DFT results

When FeRhF6 [P-31c] is calculated with r2SCAN+U, the cell volume is 190.1 Å³ and the number of formula units Z is 2.
We ran GGA-PBEsol on Zr5TiO3 [P31m] and found that its volume of the conventional unit cell is 136.1 Å³ and its number of atoms in the cell is 9.
We ran rev-vdW-DF2 on Sn3GeP4 [C2/m] and found that its unit cell volume is 817.9 Å³ and its number of formula units Z is 4.
We ran GGA-PBEsol on Nb3Ti2Mo2 [R-3m] and found that its unit-cell volume (hexagonal axes, Z = 3) is 344.5 Å³ and its volume per atom is 16.40 Å³.
When BaMgSi [Cmc21] is calculated with r²SCAN, the cell volume V is 1028 Å³ and the number of formula units Z is 12.
When GaSCl [Amm2] is calculated with r2SCAN+D3(BJ), the volume of the conventional unit cell is 155.8 Å³ and the number of formula units Z is 2.
We ran r²SCAN on SnCO3 [Pnma] and found that its volume of the unit cell is 282.8 Å³ and its number of formula units Z is 4.
When MgZrPdAg [F-43m] is calculated with vdW-DF-cx, the unit-cell volume is 286.7 Å³ and the number of atoms in the cell is 16.